| Crystal | Space group | Case | Functional | Linear absorption coefficient at a wavelength of 193 nm from HSE06 hybrid-functional bands [per μm] | Independent-particle optical dielectric constant from the HSE06 band structure | Abbe number from the HSE06 band structure |
|---|---|---|---|---|---|---|
| CrVO4-type titanium(III) phosphate | Cmcm | wavelength: 193 | HSE06 with independent particles | 27.99 | 3.20 | 37.2 |
| CrTiNbO6 | P-421m | wavelength: 193 | HSE06 with independent particles | 85.36 | 5.23 | 18.0 |